First-principles data

[HSE06 with spin–orbit coupling] NiN₂Se₂ (C2/m), holes in the valence band: S (900 K, doping 1e+18 cm⁻³) = -47 μV/K, S (900 K, doping 1e+19 cm⁻³) = -20 μV/K, S (900 K, doping 1e+20 cm⁻³) = 110 μV/K, S (900 K, doping 1e+21 cm⁻³) = 52 μV/K
[SOGGA] PtRhCo₈ (P4/m), 1/1 superlattice (remark: doubtful: it includes the strain energy of another functional's geometry): E_f = 0.02 eV per atom
[DFT-r2SCAN] Al4GeS7 (Pmn21): highest LO frequency of the IR-active modes = 553 1/cm
[r2SCAN with spin–orbit coupling] MgAl₂Cl₈ (C2/c), n-type conduction: S (300 K, doping 1e+18 cm⁻³) = -397 μV/K, S (300 K, doping 1e+19 cm⁻³) = -207 μV/K, S (300 K, doping 1e+20 cm⁻³) = -66 μV/K
[DFT-r2SCAN] Cu₃Ag (Cmmm): bare intraband plasma frequency ħω_p = 8.53 eV, lowest principal unscreened plasma frequency = 8.43 eV, plasmonic quality factor −ε1/ε2 at 633 nm = 1.7, solar absorptivity of the opaque material = 18 %, fraction of daylight transmitted by a 10-nm-thick film = 43 %, spectral width of the hyperbolic regime = 0.00 eV
[rev-vdW-DF2] Sn₂PtS₆ (C2/m): lowest optical-branch frequency at the BZ center (negative for an imaginary mode) = 64.53 1/cm
[DFT (LDA)] GaAlN2 (Pca21), (100) surface, 8.2 Å film: theoretical electronic band gap = 2.12 eV
[DFT-HSE06] Tm₂CuGe₂O₈ (Cm) (remark: 4f levels left out): theoretical electronic band gap = 4.17 eV
[rVV10] ordered PdTeSe₀.₅S₀.₅ (P3m1), isolated sheet, number of layers: 1: energy of cleavage = 0.96 J m⁻²
[DFT-r2SCAN] CaLaS₂ (P4/mmm): average volume of calcium atoms by Bader partitioning = 13.9 Å^3, average volume of lanthanum atoms by Bader partitioning = 22.1 Å^3, average volume of sulfur atoms by Bader partitioning = 31.0 Å^3
[r2SCAN+rVV10] NH4N2SO2F5 (P21/m): theoretical smallest direct gap = 4.35 eV
[DFT-r2SCAN] Ti4FeIr (P4/mmm): electron occupation of the 3d subshell per titanium atom = 2.9, occupied Ti 3d band center relative to the Fermi level = -1.53 eV, electron occupation of the 3d subshell per iron atom = 7.0, occupied Fe 3d band center relative to the Fermi level = -1.72 eV, electron occupation of the 5d subshell per iridium atom = 8.0, occupied Ir 5d band center relative to the Fermi level = -3.69 eV